Computed values

According to r²SCAN, orthorhombic CaFeB14 (space group Imma) has a net magnetic moment per formula unit of 0.00 μB.
According to r2SCAN+U, monoclinic CuZnNiO3 (space group Cm) (remark: the magnetic order is undecided) has a net magnetic moment per formula unit of 1.00 μB.